DFT results

1. Ge2ZrF8 in C2/m, two-dimensional structure, 1 layer: rVV10 CBM depth below vacuum 2.57 eV
2. Rb3Sb2Br9 in P-3m1, (10-11) surface, ending in half a plane of Br over RbBr, from the bulk band edges: r2SCAN+rVV10 CBM depth below vacuum 3.61 eV
3. Pb4Zr3TiO12 (PZT 75/25) in Cm, (010) face, outermost layer half a plane of Pb2Zr2O2, subsurface O, from the bulk band edges: r²SCAN CBM depth below vacuum 1.78 eV
4. RbCl2F (110) in P4/mmm, 16.8 Å film: EV93 CBM depth below vacuum 3.10 eV
5. ZnMo2O4 in Fd-3m, (110) surface, ending in 0.5 O (out of MoO2) over ZnMoO2, from the bulk band edges: r2SCAN+U CBM depth below vacuum 3.15 eV
6. CuBSeS (010) in Cc, outermost layer S, subsurface B, from the bulk band edges: r²SCAN CBM depth below vacuum 3.35 eV
7. luzonite-type AlGa3As4 (110), outermost layer Ga2As2, subsurface GaAlAs2, from the bulk band edges: HSE CBM depth below vacuum 3.79 eV
8. ZnCu2GeSe2S2 (010) in Fmm2, outermost layer ZnGeS2, subsurface Cu2Se2, from the bulk band edges: r²SCAN CBM depth below vacuum 4.99 eV
9. LiTiO(PO4) (lithium titanyl phosphate) in Pnma, (001) face, outermost layer half a plane of O, subsurface Ti, O, P, O, Li2O2, O, P, O, Ti and 4 O, from the bulk band edges: r²SCAN CBM depth below vacuum 3.22 eV
10. CaMg2S3 in Immm, (010) surface, 10.8 Å film: GGA-PBEsol CBM depth below vacuum 2.11 eV
11. CuScOS (101) in P4/nmm, 16.5 Å film: HSE CBM depth below vacuum 2.75 eV
12. TmTaO4 in P2/c, (001) surface, ending in half a plane of O over half a plane of O and O, from the bulk band edges: r²SCAN (remark: 4f levels left out) CBM depth below vacuum 3.45 eV